Computed values

Ti8Nb2CrSb5 [I422]; r²SCAN; energy above hull (E_hull): 49 meV per atom; cohesive energy per atom: 4.61 eV/atom; density of states at the Fermi energy: 0.81 per eV per atom; Sommerfeld parameter γ from the bare DOS at E_F: 30.4 mJ/(mol K²); volumetric mass density: 6.96 g/cm3; formation enthalpy with spin-orbit coupling: -0.449 eV/atom
CuAuCo [P3m1], +1% biaxial strain in the (11-20) plane; PBEsol+DMFT; Sommerfeld parameter γ: 93.60 mJ/(mol K²)
RhYSi [Pnma]; r²SCAN; entropy of lattice vibrations at 50 K: 7.2 J/(mol K); entropy of lattice vibrations at 100 K: 28.2 J/(mol K); entropy of lattice vibrations at 200 K: 66.0 J/(mol K); entropy of lattice vibrations at 298 K: 92.4 J/(mol K); entropy of lattice vibrations at 600 K: 142.5 J/(mol K); entropy of lattice vibrations at 1000 K: 180.3 J/(mol K)
CdZn3O4 [P3m1]; r2SCAN, harmonic; band-edge frequency ratio f_upper/f_lower of the first phononic bandgap calculated with r2SCAN (1 if no gap exists): 1.43; r2SCAN ZPE: 55.4 meV per atom; vib. entropy (298 K, r2SCAN): 193.6 J/(mol K)